DFT-r2SCAN run on ordered Y3PtSe1.5S0.5 [C2/m] finished: hyperbolic bandwidth = 0.00 eV, average interband dielectric loss factor ε″ over the 800–2500 nm band = 19
DFT-r2SCAN run on AuGaSb [P-1] finished: hyperbolic bandwidth = 0.00 eV, average interband dielectric loss factor ε″ over the 800–2500 nm band = 57
DFT-r2SCAN run on La3ZnSn [C2/m] finished: hyperbolic bandwidth = 0.00 eV, average interband dielectric loss factor ε″ over the 800–2500 nm band = 35
DFT-r2SCAN run on Ba3ScIn4 [P4/mmm] finished: hyperbolic bandwidth = 0.00 eV, average interband dielectric loss factor ε″ over the 800–2500 nm band = 30
DFT-r2SCAN run on Rh3PtZn4 [R-3m] finished: hyperbolic bandwidth = 0.00 eV, average interband dielectric loss factor ε″ over the 800–2500 nm band = 15
DFT-r2SCAN run on La3PtZn3 [Imm2] finished: hyperbolic bandwidth = 0.00 eV, average interband dielectric loss factor ε″ over the 800–2500 nm band = 48
DFT-r2SCAN run on CaY2Zn2 [P4/mbm] finished: hyperbolic bandwidth = 0.00 eV, average interband dielectric loss factor ε″ over the 800–2500 nm band = 40
DFT-r2SCAN run on SrPd2AuGe [P4/nmm] finished: hyperbolic bandwidth = 0.00 eV, average interband dielectric loss factor ε″ over the 800–2500 nm band = 29
DFT-r2SCAN run on Sr3Zn4Ga2 [C2/m] finished: hyperbolic bandwidth = 0.00 eV, average interband dielectric loss factor ε″ over the 800–2500 nm band = 39
DFT-r2SCAN run on La2RhIrGa4 [Amm2] finished: hyperbolic bandwidth = 0.00 eV, average interband dielectric loss factor ε″ over the 800–2500 nm band = 31
DFT-r2SCAN run on Mg5ZnIn6 [Immm] finished: hyperbolic bandwidth = 0.00 eV, average interband dielectric loss factor ε″ over the 800–2500 nm band = 37
DFT-r2SCAN run on MgCoIr [Imma] finished: hyperbolic bandwidth = 0.00 eV, average interband dielectric loss factor ε″ over the 800–2500 nm band = 35
DFT-r2SCAN run on MgNi2RuC [P4/mmm] finished: hyperbolic bandwidth = 0.00 eV, average interband dielectric loss factor ε″ over the 800–2500 nm band = 39
DFT-r2SCAN run on Sr2Ag2Ge [C2/m] finished: hyperbolic bandwidth = 0.00 eV, average interband dielectric loss factor ε″ over the 800–2500 nm band = 29
DFT-r2SCAN run on MgPd2Zn10 [Fmmm] finished: hyperbolic bandwidth = 0.00 eV, average interband dielectric loss factor ε″ over the 800–2500 nm band = 72
DFT-r2SCAN run on SrNi4Sn2 [I4/mcm] finished: hyperbolic bandwidth = 0.00 eV, average interband dielectric loss factor ε″ over the 800–2500 nm band = 32
DFT-r2SCAN run on Ba2Mg6In3 [P-62m] finished: hyperbolic bandwidth = 0.00 eV, average interband dielectric loss factor ε″ over the 800–2500 nm band = 34
DFT-r2SCAN run on Al [I4/mmm] finished: hyperbolic bandwidth = 0.00 eV, average interband dielectric loss factor ε″ over the 800–2500 nm band = 38
r2SCAN+rVV10 run on SrCaPdAl [R3m] finished: hyperbolic bandwidth = 0.00 eV, average interband dielectric loss factor ε″ over the 800–2500 nm band = 19
DFT-r2SCAN run on Ni2B [P-1] finished: hyperbolic bandwidth = 0.00 eV, average interband dielectric loss factor ε″ over the 800–2500 nm band = 35
DFT-r2SCAN run on Nb5Mo [Cmmm] finished: hyperbolic bandwidth = 0.00 eV, average interband dielectric loss factor ε″ over the 800–2500 nm band = 29
DFT-r2SCAN run on Ca2Ni4SnAs3 [P-4m2] finished: hyperbolic bandwidth = 0.00 eV, average interband dielectric loss factor ε″ over the 800–2500 nm band = 27
r2SCAN+rVV10 run on Ca2CuSi [R3m] finished: hyperbolic bandwidth = 0.00 eV, average interband dielectric loss factor ε″ over the 800–2500 nm band = 26
DFT-r2SCAN run on HoAl3 [R-3m] finished: hyperbolic bandwidth = 0.00 eV, average interband dielectric loss factor ε″ over the 800–2500 nm band = 41